Calculated properties

[r2SCAN with HSE06 band edges] orthorhombic LiZn(CO3)(OH) [Pmn21, #31], point defect V_Li, at the defect's most favorable μ limit (remark: further charges may be stable): formation energy at the VBM for charge state +1 = 2.20 eV, formation energy at the VBM for charge state 0 = 1.66 eV, formation energy at the VBM for charge state -1 = 3.57 eV